First-principles data

compound, space group, system, functional, remark, result
CoMoTiNb, P4mm, -, WC, -, average DOS within approximately ±0.4 eV of the Fermi level 0.934 states/eV per atom
InZn₂LaMg, F222, -, vdW-DF-cx, -, average DOS within approximately ±0.4 eV of the Fermi level 0.563 states/eV per atom
Al₆N₂P₂SbAs, P1, -, MS-B86bl, -, average DOS within approximately ±0.4 eV of the Fermi level 0.059 states/eV per atom
LiCo2Ge, I4/mmm, -, LDA, -, average DOS within approximately ±0.4 eV of the Fermi level 0.843 states/eV per atom
Ti₂HfS₃, P6̄2c, -, HSE06, -, average DOS within approximately ±0.4 eV of the Fermi level 0.113 states/eV per atom; VRH shear modulus G 107.2 GPa; Young's modulus (Voigt–Reuss–Hill average) 262.1 GPa; highest zone-center phonon frequency of the computed cell 393.2 1/cm; excess enthalpy over a mechanical mixture of P6̄m2 TiS and P6̄m2 HfS 17.80 meV per atom; Poisson's ratio from the Hill-averaged bulk and shear moduli 0.222
SrTa3O6, R3m, -, OFR2, -, average DOS within approximately ±0.4 eV of the Fermi level 0.407 states/eV per atom
Ta3MnSe8, Imm2, -, PBEsol, not the ground state, average DOS within approximately ±0.4 eV of the Fermi level 0.548 states/eV per atom; spin polarization near EF -12.85 %; largest single-site spin moment (m_max) 2.792 Bohr magnetons
AlCuPt₂, I4/mmm, "neutral Pt on the Cu site, 32-atom cell", M06-SX, -, average DOS within approximately ±0.4 eV of the Fermi level 0.167 states/eV per atom
InMg₃Ge₈, R3̄m, -, WC, -, average DOS within approximately ±0.4 eV of the Fermi level 0.262 states/eV per atom
Ta₃Ti₃Si₄, C2, -, HSEsol, -, average DOS within approximately ±0.4 eV of the Fermi level 0.265 states/eV per atom
Al₉Nb₂Ti, Fmmm, "substitutional Zn on the Al site (site 4 of 4), 1 in 27", r2SCAN, -, average DOS within approximately ±0.4 eV of the Fermi level 0.297 states/eV per atom
NbHf₅N₆, R32, "substitutional Sn on the Hf site (site 2 of 2), 10% Sn", HSE06, -, average DOS within approximately ±0.4 eV of the Fermi level 0.223 states/eV per atom